DFT results

Calculations on In<sub>2</sub>NP (space group P3m1, trigonal) with MACE-MPA-0 (machine-learned potential) yield a unit-cell volume (Z = 1) of 82.42 Å³.
Calculations on NdScGe (space group I4/mmm) with SevenNet-0 (machine-learned potential) yield a unit cell volume of 299.8 Å³, a number of formula units Z of 4 and a volume per atom of 24.98 Å³.